Calculated properties

DFT-r2SCAN predicts that LaTiO₃Br in C2/m has an E_above_hull of 23 meV per atom, a cohesive energy of 6.37 eV/atom and a mass per unit volume of 4.96 g cm⁻³.
DFT-r2SCAN predicts that Ti₅CN₄ in R3̄m has a C-site Vzz of 0.08 ×10²¹ V/m² and an EFG asymmetry parameter η at the C site of 0.00.
r2SCAN + spin-orbit coupling predicts that electron transport in RbYS₂ in R3̄m has a thermoelectric power (TEP) at 600 K with doping of 1e+18 per cubic centimetre of -627 μV K⁻¹, a thermoelectric power (TEP) at 600 K with doping of 1e+19 per cubic centimetre of -429 μV K⁻¹, a thermoelectric power (TEP) at 600 K with doping of 1e+20 per cubic centimetre of -237 μV K⁻¹ and a thermoelectric power (TEP) at 600 K with doping of 1e+21 per cubic centimetre of -83 μV K⁻¹.
DFT-r2SCAN predicts that Ca₇In₁₀ in R3̄m has a real part of the dielectric function at 633 nm of -5.8 and an imaginary part of the dielectric constant at a wavelength of 633 nm of 22.
r2SCAN+U gives MnSc₂CrO₆ in P2₁/c a second-order elastic constant C44 of 98.9 GPa, a second-order elastic constant C55 of 88.0 GPa, a second-order elastic constant C66 of 111 GPa, a second-order elastic constant C15 of 20.6 GPa, a second-order elastic constant C25 of 8.6 GPa and a second-order elastic constant C35 of 1.0 GPa.
DFT-r2SCAN gives NaP₂ in C2/m an E_above_hull of 15 meV per atom, a cohesive energy of 3.02 eV/atom and a mass per unit volume of 2.21 g cm⁻³.
DFT-r2SCAN predicts that La₃MnInS₇ in P6₃ has a mean Bader effective charge QB of La of 1.96 e, a mean Bader effective charge QB of Mn of 1.22 e, a mean Bader effective charge QB of In of 1.33 e and a mean Bader effective charge QB of S of -1.20 e.
r2SCAN+rVV10 gives Na2AgSbCl8 in P2/m a Sb-site Vzz of 3.98 ×10²¹ V/m², an EFG asymmetry parameter η at the Sb site of 0.02, a Sb quadrupolar coupling constant CQ (absolute value) of 52.2 MHz and a max. NQR freq. (Sb) of 15.7 MHz.
DFT-HSE06 predicts that the Zn_Cu defect in NbPtCu₄ in F4̄3m (substitution level 1/16) has a substitution energy E_sub of -0.26 eV.
DFT-r2SCAN predicts that HfTi₄Ni in P4/mmm has a D(EF) with spin-orbit interaction of 1.06 per eV per atom and a cohesive energy including spin-orbit coupling of 4.95 eV/atom.
PET-MAD-S 1.6 (machine-learned potential) gives RbKPo in I4̄m2 a formation energy referenced to the Fm3̄m phases of K₂Po and Rb₂Po of 10.25 meV per atom.
DFT-r2SCAN predicts that PtInGa4 in P21/m has a bandwidth of hyperbolic dispersion of 0.00 eV and an average imaginary part of the interband relative permittivity (800–2500 nm) of 70.
r2SCAN+rVV10 predicts that ZnBe₃Te₄ in P6₃mc has a bulk modulus B of 58 GPa.
DFT-r2SCAN predicts that HfPdAs in P6̄2m has a 400–700 nm absorption cross section per volume of a sphere in water in the small-particle limit of 13 μm²/μm³ and a 700–1350 nm absorption cross section per volume of a sphere in water in the small-particle limit of 5.9 μm²/μm³.
r2SCAN+U+rVV10 gives Cs2MoCl4F2 in C2/m an effective mass of holes in the b direction of 12 m0 and an effective mass of holes in the a direction of 13 m0.
r2SCAN, from the Fermi surface predicts that Mo₄Ru in R3̄m has a ⟨ωp⟩ of 6.43 eV.